First-principles data

Ag5Al2O4 [P-3m1] | r²SCAN | unit cell volume (11 atoms) 139.7 Å³
hexagonal close-packed aluminum | EAM (force field) | conventional cell volume (2 atoms) 33.97 Å³
AuAgIn [I4mm] | r²SCAN | unit cell volume (6 atoms) 115.2 Å³
rhombohedral Ge3AsO4F3 [R3, rhombohedral] | r2SCAN+rVV10 | unit-cell volume (hexagonal axes, 33 atoms) 526.9 Å³
monoclinic Sc2OSe2 [C2/m, monoclinic] | r²SCAN | unit cell volume (Z = 4) 405.6 Å³ | volume per atom 20.28 Å³
orthorhombic ErTa2N4 [Cmcm, orthorhombic] | r²SCAN | unit cell volume 322.6 Å³ | number of atoms in the cell 28
Ba2SbVN4 [P4mm] | r²SCAN | cell volume 136.1 Å³ | number of formula units Z 1
YCoIn5 [P4/mmm] | GGA-PBE | cell volume V 158.5 Å³ | number of atoms in the cell 7